DFT results

1. tetragonal AuRuSc2 (P4/mmm, #123): r²SCAN volume of the unit cell (4 atoms) 71.08 Å³
2. monoclinic GeK2Se4 (P21/c, #14): r²SCAN+rVV10 volume of the unit cell (Z = 4) 831.6 Å³, volume per atom 29.70 Å³
3. orthorhombic BaBi2Ca4O2 (Pmm2, #25): PBEsol volume of the unit cell 231.1 Å³, number of formula units Z 1
4. TiSnO2 (Cmc21): r²SCAN+U+rVV10 volume of the unit cell (160 atoms) 2386 Å³
5. La3Zn2Si (Cmmm): PBEsol volume of the unit cell (Z = 2) 298.0 Å³
6. monoclinic In3Te2 (C2/m, #12): r²SCAN+SOC volume of the unit cell (Z = 2) 309.8 Å³
7. monoclinic Be2CsF5 (C2, #5): r²SCAN volume of the unit cell (Z = 2) 249.8 Å³
8. InB3Sb2As2 (R3m): PBEsol volume of the unit cell (hexagonal axes, 24 atoms) 453.9 Å³, volume per atom 18.91 Å³